First-principles data

According to HSE06+BSE, LuAlH6 (space group R-3m) (at 8 GPa) has a refractive index at 589 nm with excitons of 2.795. At the G0W0+BSE level, ordered Ga0.2Al0.8N (space group I-4) (+3% uniaxial strain along [110]) shows a refractive index at 589 nm with excitons of 2.263.